First-principles data

[r2SCAN meta-GGA] La-Pd-Ga compound La4Pd12Ga in Im-3m: bulk modulus = 121 GPa